First-principles data

Q: What does HSE give for Be2Ge3O8 [Pmn21] (temperature: 300)?
A: The lattice thermal cond. κ_latt ∥ c (T = 300 K, HSE06, Boltzmann eq.) is 27.87 W m-1 K-1.